orthorhombic In5As3S3 in Pmm2 by r2SCAN+rVV10 => lowest frequency by r2SCAN with dispersion forces among the optical phonons at the zone's centre and the waves that double the cell 9 cm⁻¹